Computed values

[r2SCAN+rVV10 with HSE06 band edges] sphalerite zinc telluride, tellurium on the zinc site (TeZn): trap level Et − Ev (+2/+1) = 0.11 eV, trap depth Ec − Et (+2/+1) = 2.21 eV, trap level Et − Ev (+1/0) = 0.66 eV, trap depth Ec − Et (+1/0) = 1.66 eV, trap level Et − Ev (0/−1) = 1.22 eV, trap depth Ec − Et (0/−1) = 1.10 eV
[PBE0] hexagonal lanthanum oxide, nitrogen substitutional on oxygen (NO) (remark: the host may rearrange around N_O(+2)): trap level Et − Ev (+2/0) = 2.30 eV
[HSE06] PbC12N4H10Br2 (space group P-1), S on N's site, site 2i at 0.49 0.56 0.47 (remark: further charges may be stable): trap level Et − Ev (+1/0) = 0.71 eV, trap depth Ec − Et (+1/0) = 1.79 eV
[r2SCAN with HSE06 band edges] niobium iron antimonide (space group F-43m), hydrogen interstitial (H_i): trap level Et − Ev (+1/0) = 1.26 eV, trap depth Ec − Et (+1/0) = 0.00 eV
[DD-RSH-CAM] Th2O(PO4)2 (space group Cmce), O vacancy, site 4a at 0 0 0: trap level Et − Ev (+2/+1) = 5.21 eV, trap depth Ec − Et (+2/+1) = 4.05 eV, trap level Et − Ev (+1/0) = 7.05 eV, trap depth Ec − Et (+1/0) = 2.21 eV, trap level Et − Ev (0/−1) = 8.29 eV, trap depth Ec − Et (0/−1) = 0.98 eV
[r2SCAN] amorphous In2O3, In vacancy, mean over sites (remark: the same calculation in HSE06 failed its lab check; a learned potential made the glass): trap level Et − Ev (−1/−2) = 1.23 eV, trap level Et − Ev (−2/−3) = 0.78 eV, trap level Et − Ev (−1/−3) = 1.01 eV
[r2SCAN with HSE06 band edges] Zn2Si2SbAs3 (space group C2), aluminum substitutional on zinc (AlZn): trap level Et − Ev (+1/0) = 1.37 eV, trap depth Ec − Et (+1/0) = 0.01 eV
[r2SCAN with HSE06 band edges] Li2HfF6 (space group P-31m), interstitial H: trap level Et − Ev (+1/−1) = 6.68 eV, trap depth Ec − Et (+1/−1) = 3.22 eV
[HSE06] orthorhombic bismuth vanadate, hydrogen interstitial (H_i): trap level Et − Ev (+1/0) = 2.24 eV, trap depth Ec − Et (+1/0) = 1.49 eV
[r2SCAN+rVV10 with HSE06 band edges] Ag2Al2Te3Se (space group C2), manganese substitutional on aluminum (MnAl) (remark: further charges may be stable): trap level Et − Ev (0/−1) = 0.24 eV, trap depth Ec − Et (0/−1) = 1.82 eV
[r2SCAN with HSE06 band edges] delafossite silver aluminate (space group R-3m), silicon substitutional on aluminum (SiAl) (remark: further charges may be stable): trap level Et − Ev (+1/0) = 2.73 eV, trap depth Ec − Et (+1/0) = 0.07 eV
[r2SCAN+rVV10 with HSE06 band edges] Cd4TeSe3 (space group R3m), hydrogen interstitial (H_i): trap level Et − Ev (+1/0) = 0.90 eV, trap depth Ec − Et (+1/0) = 0.02 eV
[r2SCAN with HSE06 band edges] IrPS (space group P213), N on S's site: trap level Et − Ev (0/−1) = 0.66 eV, trap depth Ec − Et (0/−1) = 2.05 eV
[HSE06] β-tantalum oxynitride (space group P2_1/c), oxygen vacancy (VO) (remark: further charges may be stable): trap level Et − Ev (+2/+1) = 2.35 eV, trap depth Ec − Et (+2/+1) = 0.80 eV, trap level Et − Ev (+1/0) = 2.68 eV, trap depth Ec − Et (+1/0) = 0.47 eV
[HSE06] BaSnS3 (space group Pnma), N on S's site, site 4c at 0.47 0.25 0.1: trap level Et − Ev (+1/−1) = 0.90 eV, trap depth Ec − Et (+1/−1) = 0.78 eV
[HSE06] zircon-type scandium vanadate, fluorine substitutional on oxygen (F_O) (remark: further charges may be stable): trap level Et − Ev (+1/0) = 3.02 eV, trap depth Ec − Et (+1/0) = 1.22 eV
[DD-RSH-CAM] indium(III) bromide (space group R-3), bromine vacancy (VBr) (remark: further charges may be stable): trap level Et − Ev (+1/−1) = 3.69 eV, trap depth Ec − Et (+1/−1) = 1.40 eV
[r2SCAN with HSE06 band edges] ZnGa4As4S (space group R3m), zinc vacancy (VZn): trap level Et − Ev (0/−1) = 0.04 eV, trap depth Ec − Et (0/−1) = 1.39 eV, trap level Et − Ev (−1/−2) = 0.15 eV, trap depth Ec − Et (−1/−2) = 1.27 eV
[HSE06] SrCu2O4 (space group I41/a), Cl on O's site: trap level Et − Ev (+1/0) = 1.37 eV, trap depth Ec − Et (+1/0) = 0.94 eV
[HSE06] Mg2GeSe4 (space group Pnma), interstitial germanium (Ge_i) (remark: further charges may be stable): trap level Et − Ev (+4/+2) = 0.21 eV, trap depth Ec − Et (+4/+2) = 2.21 eV, trap level Et − Ev (+2/0) = 1.56 eV, trap depth Ec − Et (+2/0) = 0.86 eV, trap level Et − Ev (0/−1) = 1.99 eV, trap depth Ec − Et (0/−1) = 0.44 eV
[DD-RSH-CAM] AuOF (space group R-3), F vacancy: trap level Et − Ev (+1/0) = 2.29 eV, trap depth Ec − Et (+1/0) = 2.92 eV, trap level Et − Ev (0/−1) = 4.24 eV, trap depth Ec − Et (0/−1) = 0.97 eV
[r2SCAN with HSE06 band edges] V2O3(SeO4)2 (space group C2/c), fluorine substitutional on oxygen (F_O), 8f lattice site located at 0.15, 0.12, 0.91 (remark: further charges may be stable): trap level Et − Ev (+1/0) = 2.42 eV, trap depth Ec − Et (+1/0) = 1.31 eV
[DD-RSH-CAM] SrBe3O4 (space group P-62c), lithium substitutional on strontium (LiSr) (remark: further charges may be stable): trap level Et − Ev (0/−1) = 2.59 eV, trap depth Ec − Et (0/−1) = 5.12 eV
[HSE06] barium tetragermanate-type BaSi4O9 (space group P321), chromium substitutional on silicon (CrSi), 6g site at (0.15, 0.66, 0.41): trap level Et − Ev (+1/0) = 1.30 eV, trap depth Ec − Et (+1/0) = 5.16 eV, trap level Et − Ev (0/−1) = 3.24 eV, trap depth Ec − Et (0/−1) = 3.22 eV, trap level Et − Ev (−1/−2) = 5.05 eV, trap depth Ec − Et (−1/−2) = 1.41 eV
[r2SCAN with HSE06 band edges] K2Na4Be2O5 (space group P42/mnm), Al on Be's site: trap level Et − Ev (+1/0) = 3.02 eV, trap depth Ec − Et (+1/0) = 1.12 eV
[HSE06] double perovskite Ba2TmNbO6, lanthanum substitutional on barium (LaBa) (remark: further charges may be stable; 4f levels left out): trap level Et − Ev (+1/0) = 4.17 eV, trap depth Ec − Et (+1/0) = 0.32 eV
[HSE06] MgIn2S4 (space group Fd-3m), interstitial S (remark: further charges may be stable): trap level Et − Ev (+4/+2) = 0.48 eV, trap depth Ec − Et (+4/+2) = 2.27 eV, trap level Et − Ev (+2/+1) = 0.76 eV, trap depth Ec − Et (+2/+1) = 1.99 eV, trap level Et − Ev (+1/0) = 0.89 eV, trap depth Ec − Et (+1/0) = 1.86 eV
[HSE06] hafnium oxide (space group Pca2_1), silicon–yttrium complex (SiHf–YHf): trap level Et − Ev (0/−1) = 1.04 eV, trap depth Ec − Et (0/−1) = 5.04 eV, trap level Et − Ev (−1/−3) = 5.23 eV, trap depth Ec − Et (−1/−3) = 0.86 eV
[HSE06] barium indium tantalate (space group Fm-3m), hydrogen interstitial (H_i) (remark: further charges may be stable): trap level Et − Ev (+1/−1) = 4.13 eV, trap depth Ec − Et (+1/−1) = 1.75 eV
[r2SCAN+rVV10 with HSE06 band edges] BaCaZnP2 (space group Cmc2_1), lithium substitutional on zinc (LiZn): trap level Et − Ev (0/−1) = 0.03 eV, trap depth Ec − Et (0/−1) = 1.17 eV
[r2SCAN+rVV10 with HSE06 band edges] orpiment (arsenic trisulfide), interstitial sulfur (S_i): trap level Et − Ev (+2/0) = 0.56 eV, trap depth Ec − Et (+2/0) = 2.16 eV, trap level Et − Ev (0/−2) = 2.04 eV, trap depth Ec − Et (0/−2) = 0.68 eV
[HSE06] Ba4Zr3O10 (space group I4/mmm), zirconium on the barium site (ZrBa), site multiplicity 4, Wyckoff letter e, coordinates 0 0 0.3 (remark: further charges may be stable): trap level Et − Ev (+2/0) = 4.50 eV, trap depth Ec − Et (+2/0) = 0.18 eV